We ran DFT-r2SCAN on Co1 Mn2 S8 Ti2 (space group No. 12) and found that its energy above the convex hull is 60 meV per atom, its cohesive energy per atom is 4.48 eV atom⁻¹, its density of states at the Fermi level is 0.25 per eV per atom, its Sommerfeld parameter γ from the bare DOS at E_F is 7.7 mJ/(mol K²) and its density ρ is 3.79 g/cm3.
We ran r2SCAN+rVV10 on Ba1 S6 Sn3 (space group No. 11) and found that its C_V at 50 K is 76 J/(mol K), its C_V at 100 K is 152 J/(mol K), its C_V at 200 K is 214 J/(mol K), its C_V at 298 K is 232 J/(mol K), its C_V at 600 K is 245 J/(mol K) and its C_V at 1000 K is 248 J/(mol K).
When Si1 Te1 Ti1 (space group No. 129) is calculated with PBEsol+DMFT, the Sommerfeld coefficient γ is 0.996 mJ/(mol K²).
We ran DFT-r2SCAN on YRh4Sn (space group F-43m) and found that its energy above the convex hull is 92 meV per atom, its cohesive energy per atom is 5.35 eV atom⁻¹, its density of states at the Fermi level is 0.78 per eV per atom, its Sommerfeld parameter γ from the bare DOS at E_F is 11.10 mJ/(mol K²), its density ρ is 10.08 g/cm3 and its ΔE_f with SOC is -0.488 eV atom⁻¹.
We ran r2SCAN+rVV10 on Na2 Pu2 Se6 Ti1 (space group No. 12) and found that its energy above the convex hull is 62 meV per atom, its cohesive energy per atom is 4.38 eV atom⁻¹, its density of states at the Fermi level is 0.04 per eV per atom, its Sommerfeld parameter γ from the bare DOS at E_F is 1.0 mJ/(mol K²), its density ρ is 6.08 g/cm3 and its ΔE_f with SOC is -1.566 eV atom⁻¹.
We ran DFT-r2SCAN on Pt2 Y3 Zn9 (space group No. 71) and found that its energy above the convex hull is 39 meV per atom, its cohesive energy per atom is 3.22 eV atom⁻¹, its density of states at the Fermi level is 0.41 per eV per atom, its Sommerfeld parameter γ from the bare DOS at E_F is 13.4 mJ/(mol K²), its density ρ is 8.52 g/cm3 and its ΔE_f with SOC is -0.575 eV atom⁻¹.
When Er1 Mn2 (space group No. 194) is calculated with DFT-r2SCAN, the energy above the convex hull is 11 meV per atom, the density of states at the Fermi level is 0.75 per eV per atom, the Sommerfeld parameter γ from the bare DOS at E_F is 5.28 mJ/(mol K²), the density ρ is 7.89 g/cm3 and the net moment of the non-4f electrons is 0.00 μB per formula unit. In experiments on it, the density is 8.83 g/cm³ (MgZn2 type, X-ray density, X-ray powder diffraction).
We ran DFT-r2SCAN on sodium metathioborate (NaBS2) (space group No. 167) and found that its C_V at 50 K is 27.2 J/(mol K), its C_V at 100 K is 49.2 J/(mol K), its C_V at 200 K is 69.2 J/(mol K), its C_V at 298 K is 79.2 J/(mol K), its C_V at 600 K is 92.4 J/(mol K) and its C_V at 1000 K is 96.8 J/(mol K).